First-principles data

- Rh₂LaO₆ in P-31m: DFT (r2SCAN) unit cell volume (9 atoms) 120.0 Å³
- Er₂PmTl₃Se₆ in C2/m: r²SCAN+rVV10 unit cell volume 685.9 Å³, number of formula units Z 2
- BaPt2Ni in R-3m: DFT (PBEsol) unit cell volume (hexagonal axes, Z = 3) 270.4 Å³
- Ra₄PoI₅ in Immm: r²SCAN+rVV10 unit cell volume 1027 Å³, number of formula units Z 2
- HgTiO3 in R-3: DFT (r2SCAN) unit cell volume (hexagonal axes) 371.1 Å³, number of formula units Z 6
- SnPtSe in P2₁3: r²SCAN+rVV10 unit cell volume (Z = 4) 249.7 Å³
- CoIrYO₆ in P312: hybrid DFT (HSE06) (remark: not the ground state) unit cell volume (Z = 1) 104.7 Å³
- Ir₆CrHf in P4/mmm: DFT (PBEsol) unit cell volume (8 atoms) 114.2 Å³
- LaSrNSe in Pca2₁: DFT (PBEsol) unit cell volume (Z = 4) 410.6 Å³
- Cu₄Pt₃ in R3m: DFT (PBEsol) unit cell volume (hexagonal axes, 21 atoms) 276.7 Å³
- MgCdZn2O4 in I-42m: SevenNet-0 (machine-learned potential) unit cell volume 215.0 Å³, number of atoms in the cell 16
- WP in I4₁/amd: DFT (PBEsol) unit cell volume 233.5 Å³, number of atoms in the cell 16
- Al₂NiY in Cmcm: r²SCAN+rVV10 unit cell volume 281.6 Å³, number of atoms in the cell 16
- ZnMg₇S₆SeTe in Cm: DFT (PBE) unit cell volume 796.7 Å³, number of formula units Z 2
- GaIn₃ in I4/mmm: optB88-vdW unit cell volume 212.4 Å³, number of formula units Z 2
- AgLiMg₂ in Fm-3m: BLYP unit cell volume 303.8 Å³, number of atoms in the cell 16